According to r²SCAN, Gd2Y3P4 [C2/m] has a density of 5.17 g cm⁻³, a signed distance to the hull of all other phases (positive above) of 23 meV atom⁻¹, a crystal binding energy relative to isolated atoms of 5.39 eV per atom and a DOS at the Fermi level of 0.24 per eV per atom.